Simulation summary

1. KNiF5 (P212121), (100) surface, no spin: r²SCAN surface ionization energy 8.22 eV
2. O1 V1 (Pmmn), (121) facet, outermost layer O1 V1, subsurface O1 V1, from the bulk band edges: HSE surface ionization energy 3.07 eV
3. MgZnSSe (R3m), (11-20) surface, 8.0 Å film: r²SCAN surface ionization energy 6.31 eV
4. CH<sub>5</sub>B<sub>9</sub>Br<sub>5</sub>Cs (P4/nmm), (001) facet, outermost layer H, subsurface C, 4 H, 4 B and 4 B, from the bulk band edges: HSE surface ionization energy 6.65 eV
5. Sr2TeF2 (I4/mmm), (103) surface: r²SCAN surface ionization energy 3.41 eV
6. Ag2 Ga1 In1 Te4 (I-42m), (102) facet, outermost layer Ag2 Ga1 In1 Te4, subsurface Ag2 Ga1 In1 Te4, from the bulk band edges: r2SCAN+rVV10 surface ionization energy 5.03 eV
7. minyulite (KAl<sub>2</sub>(PO<sub>4</sub>)<sub>2</sub>(OH)·4H<sub>2</sub>O), (010) facet, outermost layer O, subsurface H, O (out of OH), H (out of OH) and O, from the bulk band edges: r2SCAN+rVV10 surface ionization energy 7.33 eV
8. K2 Mo1 O4 (C2/m), (001) facet, outermost layer O, subsurface O and K, from the bulk band edges: HSE surface ionization energy 7.70 eV
9. Al1 Ga1 Mg1 O4 (Imma), (001) facet: r²SCAN surface ionization energy 8.09 eV
10. double perovskite Ba<sub>2</sub>YSbO<sub>6</sub>, (100) facet, outermost layer YSbO<sub>4</sub>, subsurface O, from the bulk band edges: HSE surface ionization energy 6.23 eV
11. LiZnPS4 (I-4), (100) surface: r2SCAN+rVV10 surface ionization energy 6.51 eV
12. Li2 O11 Ta4 (R-3c), (10-14) facet: r²SCAN surface ionization energy 5.92 eV